According to r²SCAN+rVV10, a neutral N vacancy in Ca2Eu2Mg2N (I41/amd) has a vacancy-induced change in total magnetic moment of 1.18 μB.
According to RPBE, the (0 0 1) face of Os2YB2 (I4/mmm) has a DFT-RPBE adsorption energy E_ad of molecularly adsorbed N2 of -0.41 eV.
At the r2SCAN level, CaLaPtAu (Amm2) shows a ρλ along the worst axis of 23.3 ×10⁻¹⁶ Ω m².
According to r2SCAN, WBe35Se36 (P3m1) has a mean atomic volume of 17.4 Å³/atom.
According to r²SCAN+D3(BJ), a freestanding sheet of Sn3TaSSe7 (Pm) (1 ML) has a cleaving energy of 0.31 J/m².
At the r²SCAN+rVV10 level, PdTeSe4 (C2/m) shows a partial DOS of Pd 4d states at E_F per eV and Pd atom of 0.028, a partial DOS of Te 5s states at E_F per eV and Te atom of 0.022, a partial DOS of Te 5p states at E_F per eV and Te atom of 0.041 and a partial DOS of Se 4p states at E_F per eV and Se atom of 0.11.
At the r2SCAN level, amorphous Co76P17Zr7 (remark: a learned potential made the glass) shows a material density of 8.047 g/cm3 and a formation energy E_f of -0.184 eV/atom.
According to HSE06, the F_{O} defect in WBaO4 (P2_1/c) (crystallographic site 4e, x/a = 0.14, y/b = 0.75, z/c = 0.71) has a (+/0) level relative to the valence band maximum of 3.72 eV and a (+/0) level's depth below the conduction band minimum of 1.42 eV.
At the r2SCAN level, MoBiO4F (C2/m) shows an electron polaron coupling constant α of 6.80, a hole Fröhlich parameter α_h of 4.62, an E_b (hole polaron) of 225 meV, a m_pol (holes) of 4.6 m_e and an average LO phonon energy of 46 meV.
According to r2SCAN, Ga7In6 (R-3m) has a calculated band gap of 0.00 eV.
According to r2SCAN, V2FrS4 (Pnnm) has a V_zz(Fr) of -36.8 ×10²¹ V/m², a (V_xx − V_yy)/V_zz at the Fr site of 0.01, a V_zz(V) of 5.82 ×10²¹ V/m², a (V_xx − V_yy)/V_zz at the V site of 0.70, a size of the V NMR quadrupolar coupling C_Q of 7.32 MHz and a highest V NQR frequency of 1.49 MHz.
At the HISS level, GaTa3 (P4/mmm) shows a lowest optical phonon frequency at Γ (imaginary shown as negative) of 118.2 cm⁻¹.
At the r²SCAN+rVV10 with HSE06 band edges level, P63/mmc Ti3Al(10-10) on P21/c Pb2O3(10-2) (remark: this method failed a lab check: a barrier's change between two metals on one substrate) shows an n-type Schottky barrier of 0.19 eV and a p-type Schottky barrier of 1.80 eV.
According to r²SCAN+rVV10 shifted to the HSE06 gap, Rb2Cu2ThTe4 (C2/m) has a calculated E_onset − E_g of 0.61 eV, a direct absorption onset at α = 10 μm⁻¹ of 2.56 eV, a direct contribution to the absorption coefficient at 589 nm of 1.9 per μm and an ideal solar cell efficiency for a 0.5 μm thick absorber with direct absorption only of 16.8 %.
At the r2SCAN level, In3ZrSc2 (P4/mmm) shows a bulk modulus B_0 of 81 GPa.
At the r2SCAN level, LaRh2AsP (P4/nmm) shows an imaginary part of the interband dielectric function at 0.5 eV of 47, an imaginary part of the interband dielectric function at 0.75 eV of 34, an imaginary part of the interband dielectric function at 1 eV of 23, an imaginary part of the interband dielectric function at 1.25 eV of 19, an imaginary part of the interband dielectric function at 1.5 eV of 21 and an imaginary part of the interband dielectric function at 2 eV of 15.